Compound & Symmetry & Functional & Result \\
\hline
BiSbCr₂O₆ & R3, no. 146 & DFT (PBE) & unit-cell volume (hexagonal axes) 385.1 Å³; number of formula units Z 3 \\
cadmium tetraphosphide & P2₁/c, no. 14 & BLYP & unit-cell volume (10 atoms) 227.5 Å³ \\
ZnIn2Te4 & I-4 & DFT (PBEsol) & unit-cell volume 459.3 Å³; number of atoms in the cell 14 \\
TaW₃ & P4/mmm, no. 123 & EAM (force field) & unit-cell volume 65.09 Å³; number of atoms in the cell 4 \\
layered perovskite potassium tetrafluorozincate & - & SevenNet-l3i5 (machine-learned potential) & unit-cell volume 227.9 Å³; number of formula units Z 2 \\
MgIn₂GeP₄ & I4̄2m, no. 121 & HSE06 hybrid DFT & unit-cell volume 381.3 Å³; number of atoms in the cell 16 \\
strontium aluminate & Ama2, no. 40 & r2SCAN meta-GGA & unit-cell volume 385.6 Å³; number of atoms in the cell 28 \\
CsRbNiC2 & P-6m2 & HSE06 hybrid DFT & unit-cell volume 130.0 Å³; number of atoms in the cell 5 \\
MoSi & P2₁3, no. 198 & DFT (PBEsol) & unit-cell volume (Z = 4) 113.3 Å³; volume per atom 14.17 Å³ \\
SrCaMgGa & F4̄3m, no. 216 & DFT (PBEsol) & unit-cell volume (16 atoms) 454.7 Å³ \\
Tl₂PbO₄ & Pnma, no. 62 & r2SCAN meta-GGA & unit-cell volume (28 atoms) 416.1 Å³; volume per atom 14.86 Å³ \\
SrRh₂B₂ & Fddd, no. 70 & r2SCAN meta-GGA & unit-cell volume 603.2 Å³; number of atoms in the cell 40 \\
La₃Tl₃S₃TeSe₂ & Cm, no. 8 & r2SCAN meta-GGA & unit-cell volume 766.4 Å³; number of formula units Z 2 \\
BaCoO₂ & I4̄2d, no. 122 & r2SCAN meta-GGA & unit-cell volume (Z = 4) 244.5 Å³; volume per atom 15.28 Å³ \\
marcasite-type osmium dinitride & - & SevenNet-l3i5 (machine-learned potential) & unit-cell volume 55.51 Å³; number of atoms in the cell 6 \\
CaCu₂Si & R3̄m, no. 166 & DFT (PBEsol) & unit-cell volume (hexagonal axes) 211.7 Å³; number of atoms in the cell 12; volume per atom 17.64 Å³ \\